{"formula": "Mn2Rh3In", "sg": "Cmmm", "xc": "DFT-r2SCAN", "magnetic moment [μ_B/atom]": 0.00}
{"formula": "GaCuLaSrO5", "sg": "Cc, No. 9", "xc": "DFT-r2SCAN", "magnetic moment [μ_B/atom]": 0.00}
{"formula": "Ga6Co5Fe", "sg": "Immm, No. 71", "xc": "DFT-r2SCAN", "magnetic moment [μ_B/atom]": 0.00}
{"formula": "Ga2Ti4VTa", "sg": "I4/mmm, No. 139", "xc": "DFT (LDA)", "magnetic moment [μ_B/atom]": 0.14}
{"formula": "BeLiN", "sg": "P4/nmm, No. 129", "xc": "r2SCAN+rVV10", "magnetic moment [μ_B/atom]": 0.00}
{"formula": "TaVB3", "sg": "Cmcm", "xc": "DFT-r2SCAN", "magnetic moment [μ_B/atom]": 0.00}
{"formula": "VRuO2F6", "sg": "P1, No. 1", "xc": "r2SCAN+rVV10", "magnetic moment [μ_B/atom]": 0.00}
{"formula": "RuLaBa2O6", "sg": "P-1, No. 2", "xc": "MS-B86bl", "remark": "not the ground state", "magnetic moment [μ_B/atom]": 0.30}
{"formula": "V3Ni", "sg": "Pm-3n", "case": "on the lattice of V3Ir", "xc": "DFT-PBEsol", "remark": "doubtful", "magnetic moment [μ_B/atom]": 0.00}
{"formula": "IrO2", "sg": "P42/mnm, No. 136", "xc": "r2SCAN+D4", "magnetic moment [μ_B/atom]": 0.00}
{"formula": "TaSbAs", "sg": "C2/m, No. 12", "xc": "DFT-r2SCAN", "magnetic moment [μ_B/atom]": 0.00}
{"formula": "La3Mg4Zn4", "sg": "Immm", "xc": "DFT-r2SCAN", "magnetic moment [μ_B/atom]": 0.00}